Computed values

Ni$_{7}$Sn [No. 187] | SevenNet-0 (machine-learned potential) | V/N: 12 Å3/atom
ScZrRuPt [No. 216], +1% isotropic strain within the (001) plane | DFT-PBEsol | V/N: 17 Å3/atom
Na$_{2}$ReF$_{6}$ [No. 164] | DFT-PBEsol | V/N: 13 Å3/atom
RhPd$_{3}$As$_{8}$ [No. 148] | DFT-PBEsol | V/N: 18 Å3/atom